Simulation summary

C$_{6}$H$_{10}$O (P2$_{1}$2$_{1}$2$_{1}$, No. 19) / r²SCAN+rVV10 / mean C Bader volume: 8.2 Å^3 / mean H Bader volume: 6.5 Å^3 / mean O Bader volume: 17.9 Å^3
ZnPt$_{6}$Fe (P4/mmm, No. 123) / r2SCAN / mean Fe Bader volume: 9.4 Å^3 / mean Pt Bader volume: 16.4 Å^3 / mean Zn Bader volume: 9.8 Å^3
Li3BaSr2BiSb2 (Amm2) / r²SCAN+rVV10 / mean Li Bader volume: 4.6 Å^3 / mean Ba Bader volume: 29.6 Å^3 / mean Sr Bader volume: 21.7 Å^3 / mean Bi Bader volume: 68.1 Å^3 / mean Sb Bader volume: 56.8 Å^3
AmAcB$_{12}$ (P4/mmm, No. 123) / r2SCAN / mean Ac Bader volume: 21.4 Å^3 / mean Am Bader volume: 19.9 Å^3 / mean B Bader volume: 8.7 Å^3